Calculated properties

1. cubic Na$_{3}$Au (space group Fm$\bar{3}$m): DFT (r2SCAN) cell volume (Z = 4) 381.3 Å³
2. CsCl-type RuSi (space group Pm-3m): SevenNet-0 (machine-learned potential) unit cell volume (Z = 1) 25.41 Å³
3. CoAuS2 (space group R-3m): DFT-PBE conventional cell volume (hexagonal axes, 12 atoms) 205.4 Å³
4. MgBi2O6 (space group P-31m): r2SCAN+D3(BJ)-ATM cell volume V 114.8 Å³, number of formula units Z 1
5. tetragonal Be$_{2}$GeSiP$_{4}$ (space group I$\bar{4}$): SCAN unit cell volume (16 atoms) 272.9 Å³, volume per atom 17.06 Å³
6. orthorhombic Ba (space group Fddd): DFT (r2SCAN) unit-cell volume 526.0 Å³, number of atoms in the cell 8
7. monoclinic Na$_{2}$Al$_{2}$SeS$_{3}$ (space group C2): DFT (r2SCAN) unit cell volume 374.1 Å³, number of formula units Z 2, volume per atom 23.38 Å³
8. cubic TiWMn$_{2}$ (space group Fm$\bar{3}$m): DFT (r2SCAN) volume of the unit cell 208.3 Å³, number of atoms in the cell 16, volume per atom 13.02 Å³